First-principles data

When NiCo$_2$Fe$_3$ (P4mm) is calculated with PBEsol+DMFT, the Sommerfeld coefficient γ is 88.14 mJ/(mol K²).